DFT results

Calculations on BeZn2S3 (No. 44) (under an applied pressure of 9 GPa) with r2SCAN meta-GGA yield a lowest ω_opt(Γ) (< 0 if imaginary) of 88.20 cm-1, a mean high-frequency relative permittivity of 5.398 and a zero-frequency electronic refractive index (directional average) of 2.323.

With DFT (PBEsol), we obtain for orthorhombic Cu2GeSe3 (+1% biaxial strain in (010), no Poisson relaxation) a lowest ω_opt(Γ) (< 0 if imaginary) of 54.21 cm-1.

Calculations on Ca2PtZn (Amm2) with PET-OMAD-S (machine-learned potential) yield a lowest ω_opt(Γ) (< 0 if imaginary) of 92.68 cm-1.

With PET-OMat-S (machine-learned potential), we obtain for In7Sn2 (No. 162) (biaxial ε∥ = +1.6%, (11-20) plane) a lowest ω_opt(Γ) (< 0 if imaginary) of 17.54 cm-1.

Calculations on K2AlH5 (No. 123) with HSE12 yield a lowest ω_opt(Γ) (< 0 if imaginary) of 101.4 cm-1.

With DFT (PBEsol), we obtain for Cs5H3F2 (No. 12) a lowest ω_opt(Γ) (< 0 if imaginary) of 35.72 cm-1, a mean high-frequency relative permittivity of 2.923 and a zero-frequency electronic refractive index (directional average) of 1.710.

Calculations on Cu3In (No. 139) with PET-MAD-S 1.6 (machine-learned potential) yield a lowest ω_opt(Γ) (< 0 if imaginary) of 107.6 cm-1.

With vdW-DF2, we obtain for ScAuO2 (R-3m) a lowest ω_opt(Γ) (< 0 if imaginary) of 103.6 cm-1.

Calculations on FeAuF6 (No. 148) (biaxial ε∥ = +1.6%, (10-10) plane) with MACE-MPA-0 (machine-learned potential) yield a lowest ω_opt(Γ) (< 0 if imaginary) of 40.80 cm-1.

Calculations on CoCu5 (No. 123) (+0.75% axial strain in the [001] direction) with PET-OMat-S (machine-learned potential) yield a lowest ω_opt(Γ) (< 0 if imaginary) of 84.37 cm-1.

Calculations on CrPt4 (No. 87) with DFT (PBEsol) (remark: not the ground state) yield a lowest ω_opt(Γ) (< 0 if imaginary) of 106.7 cm-1.

With DFT (PBEsol), we obtain for RbVBr6 (No. 12) a lowest ω_opt(Γ) (< 0 if imaginary) of 25.04 cm-1.

Calculations on Cs2VI3F (No. 71) (+3% axial strain in the [010] direction) with DFT (PBEsol) yield a lowest ω_opt(Γ) (< 0 if imaginary) of 24.96 cm-1.

Calculations on fergusonite YTaO4 (No. 15) with DFT (PBEsol) yield a lowest ω_opt(Γ) (< 0 if imaginary) of 115.5 cm-1.

With EAM (force field), we obtain for AuAg4 (I4/m) (at 5 GPa) a lowest ω_opt(Γ) (< 0 if imaginary) of 101.6 cm-1.

With PET-MAD-S 1.6 (machine-learned potential), we obtain for K2HgSnSe4 (No. 121) a lowest ω_opt(Γ) (< 0 if imaginary) of 34.60 cm-1.

Calculations on NaRhS2 (No. 164) with PET-MAD-S 1.6 (machine-learned potential) yield a lowest ω_opt(Γ) (< 0 if imaginary) of 138.1 cm-1.

Calculations on MgCuP (No. 129) with r2SCAN meta-GGA yield a lowest ω_opt(Γ) (< 0 if imaginary) of 100.2 cm-1.

Calculations on SiHF3 (Cmc21) (at 1.5 GPa) with r²SCAN+D3(BJ) yield a lowest ω_opt(Γ) (< 0 if imaginary) of 57.64 cm-1.

Calculations on NiCu4 (No. 87) with EAM (force field) yield a lowest ω_opt(Γ) (< 0 if imaginary) of 161.7 cm-1.

With r2SCAN meta-GGA, we obtain for Al3PAsSb (No. 20) (under an applied pressure of 4.5 GPa) a lowest ω_opt(Γ) (< 0 if imaginary) of 75.87 cm-1, a lattice thermal conductivity (κxx + κyy + κzz)/3 at 300 K of 35.16 W/m-K and an orientation-averaged phonon thermal conductivity at 300 K for isotopically pure material of 35.67 W/m-K.

With SevenNet-l3i5 (machine-learned potential), we obtain for TaAlCu4 (No. 216) a lowest ω_opt(Γ) (< 0 if imaginary) of 40.58 cm-1.

With PET-OMat-S (machine-learned potential), we obtain for NbRuIrCo (No. 47) (under an applied pressure of 6 GPa) a lowest ω_opt(Γ) (< 0 if imaginary) of 141.1 cm-1.

Calculations on NaAlNH (P63mc) with DFT (PBEsol) yield a lowest ω_opt(Γ) (< 0 if imaginary) of 101.0 cm-1, a mean high-frequency relative permittivity of 4.038, a zero-frequency electronic refractive index (directional average) of 2.009 and a refractive index difference ne − no of 0.033.

With BEEF-vdW, we obtain for WTaTiC3 (P-6) a lowest ω_opt(Γ) (< 0 if imaginary) of 90.74 cm-1.

With rev-vdW-DF2, we obtain for MgGeO3 (No. 99) a lowest ω_opt(Γ) (< 0 if imaginary) of -68.36 cm-1.

Calculations on Tl2BiOF5 (No. 107) with SevenNet-0 (machine-learned potential) yield a lowest ω_opt(Γ) (< 0 if imaginary) of -46.74 cm-1.

With DFT (PBEsol), we obtain for YAgTe2 (No. 19) a lowest ω_opt(Γ) (< 0 if imaginary) of 31.57 cm-1.

Calculations on ordered Ga0.75Al0.25N (No. 121) (biaxial ε∥ = +2.4%, (001) plane) with r2SCAN meta-GGA yield a lowest ω_opt(Γ) (< 0 if imaginary) of 215.6 cm-1, a lattice thermal conductivity (κxx + κyy + κzz)/3 at 300 K of 102.9 W/m-K, a κL perpendicular to c at 300 K of 105.0 W/m-K, a phonon thermal conductivity along the c-axis at 300 K of 98.64 W/m-K and an orientation-averaged phonon thermal conductivity at 300 K for isotopically pure material of 110.4 W/m-K.

With HSE06 hybrid DFT, we obtain for Zr2AuAl3 (No. 166) a lowest ω_opt(Γ) (< 0 if imaginary) of 93.49 cm-1.

Calculations on IrAgSn4 (No. 123) with DFT (PBEsol) yield a lowest ω_opt(Γ) (< 0 if imaginary) of 66.23 cm-1.

With MACE-MPA-0 (machine-learned potential), we obtain for SrHfO3 (Cmcm) (on the lattice of SrPtO3) a lowest ω_opt(Γ) (< 0 if imaginary) of 58.43 cm-1.